hybrid DFT (HSE06) predicts that CuRb2Cl7 (space group I4/mmm, No. 139) has a calculated minimum direct band gap of 1.72 eV and a calculated Eg^SOC of 1.70 eV.